Computed values

Formula; Symmetry; Case; Method; Remark; Result
non-crystalline Ni₄₁Cu₂₄Al₂₃P₁₂ (at.%); -; -; r²SCAN; a learned potential made the glass; mass density 6.85 g/cm^3
YAlSe₃; #40; -; r²SCAN; signs depend on the cell's orientation; "second harmonic generation (SHG) coefficient d33 -12.9 pm/V; second harmonic generation (SHG) coefficient d31 8.92 pm/V; second harmonic generation (SHG) coefficient d32 -0.03 pm/V"
Y₂Cu₂Al; #71; -; r²SCAN; -; "shear modulus G 32.3 GPa; Young's modulus of elasticity 85.8 GPa; Poisson's coefficient ν 0.33; ρ 5.52 g/cm^3; bulk modulus B 82.8 GPa; elastic anisotropy index Aᵁ 0.69"
W₄Rh₅Zn; #123; -; r²SCAN; -; "nearest-neighbour Rh–Zn distance 2.64 Å; nearest-neighbour W–Rh distance 2.68 Å"
1T-platinum disulfide; -; +3% biaxial strain in the (10-10) plane; GLLB-SC; -; effective mass of electrons 0.33 m_0
Ba₅GaSi₂; #140; -; r²SCAN; -; logarithmic derivative of the magnetic moment with respect to volume 0.97
Ba₆Sb₂I₃Br; #12; -; r²SCAN+rVV10; -; worst-axis ρ_0λ 42.3 ×10⁻¹⁶ Ω m²
USbO₅; #15; -; r²SCAN+U; -; net magnetic moment μ 0.0 Bohr magnetons per atom
Sc3CoC4 on CdS(0001); -; -; r²SCAN; -; interfacial energy -1.78 J/m²
CaCuZn₄; #51; -; r²SCAN; -; "nearest-neighbour Cu–Zn distance 2.35 Å; nearest-neighbour Ca–Cu distance 2.81 Å"
Pb₂V₅O₁₂; #13; -; HSE06; -; maximum absolute local magnetic moment on V (atomic-sphere integration) 0.71 μB
Ca₂CdAs₂; #36; -; r²SCAN and r²SCAN+rVV10; signs depend on the cell's orientation; "ionic contribution to the electro-optic coefficient r33 1.78 pm/V; ionic contribution to the electro-optic coefficient r51 -0.29 pm/V; ionic contribution to the electro-optic coefficient r23 0.23 pm/V; ionic contribution to the electro-optic coefficient r13 1.07 pm/V; ionic contribution to the electro-optic coefficient r42 -0.50 pm/V"